Simulation summary

Calculations on RbAgRhF6 [P312] with DFT (r2SCAN) yield a total spin moment of 1.00 μB/formula unit.
Calculations on Sr8Pd23PtO32 [I-4m2] with DFT (r2SCAN) yield a total spin moment of 0.00 μB/formula unit.
Calculations on Sc3MgPtP5 [P6_3mc] with r2SCAN+rVV10 yield a total spin moment of 0.00 μB/formula unit.
Calculations on KGeVCl6 [P312] with hybrid DFT (HSE06) (remark: another spin order may be lower) yield a total spin moment of 2.00 μB/formula unit.
With DFT (LDA), we obtain for PbRu2SnO6 [P4/mmm] (remark: doubtful: the cell isn't fully relaxed; another spin order may be lower) a total spin moment of 1.12 μB/formula unit.
Calculations on Fe9Co2 [C2/m] with DFT (r2SCAN) yield a total spin moment of 27.5 μB/formula unit.
Calculations on Th2CN [I41/amd] with DFT (r2SCAN) yield a total spin moment of 0.00 μB/formula unit.
Calculations on CeMnNi4 [F-43m] with DFT (r2SCAN) yield a total spin moment of 5.02 μB/formula unit.